Calculated properties

According to r2SCAN, rhombohedral Sr<sub>3</sub>Sn<sub>2</sub>GeF<sub>18</sub> [R32] has a volume of the unit cell (hexagonal axes) of 1169 Å³ and a number of atoms in the cell of 72.
According to r2SCAN, K2CrH2O [Immm] has a cell volume (12 atoms) of 201.4 Å³.